{"compound": "Pd2SiGeS6", "space_group": "Cm", "method": "DFT (LDA)", "remark": "doubtful: it includes the strain energy of another functional's geometry", "energy of mixing from PdGeS3 and PdSiS3 in the C2/m structure [meV/atom]": 0.887}